{"compound": "ScHfN2", "space_group": "P63/mmc", "method": "r2SCAN+rVV10", "remark": "the magnetic order is undecided", "magnetic moment [μB/formula unit]": 0.2}
{"compound": "Zn3CoO4", "space_group": "P3m1", "method": "r2SCANh", "magnetic moment [μB/formula unit]": 0.00}
{"compound": "CuBe7Al", "space_group": "I4_1md, tetragonal", "method": "r2SCAN", "magnetic moment [μB/formula unit]": 0.00}
{"compound": "Zn2GeTe4", "space_group": "I-42m, tetragonal", "method": "r2SCAN+rVV10", "magnetic moment [μB/formula unit]": 0.00}
{"compound": "BaMo2O4", "space_group": "Imma, orthorhombic", "method": "HSE06", "magnetic moment [μB/formula unit]": 0.00}
{"compound": "manganese disulfide (MnS2)", "space_group": "P-3m1, trigonal", "method": "PBEsol+SOC", "remark": "other calculations of this phase find no net moment", "magnetic moment [μB/formula unit]": 2.94}
{"compound": "Na3In2Sb3", "space_group": "Cmcm, orthorhombic", "method": "r2SCAN+rVV10", "magnetic moment [μB/formula unit]": 0.00}
{"compound": "NaCaSb", "space_group": "Pnma, orthorhombic", "method": "r2SCAN", "magnetic moment [μB/formula unit]": 0.00}
{"compound": "Mn3Ga", "space_group": "Pm-3n, cubic", "method": "LDA", "remark": "not the ground state; doubtful", "magnetic moment [μB/formula unit]": 0.00}
{"compound": "Bi10As14O35", "space_group": "P1, triclinic", "method": "r2SCAN", "magnetic moment [μB/formula unit]": 0.00}
{"compound": "MnCr2GeSe6", "space_group": "R3, rhombohedral", "method": "rSCAN", "remark": "other calculations of this phase find no net moment", "magnetic moment [μB/formula unit]": 9.57}
{"compound": "Ca16AuTi15O48", "space_group": "P-1", "method": "r2SCANh", "remark": "the magnetic order is undecided", "magnetic moment [μB/formula unit]": 1.00}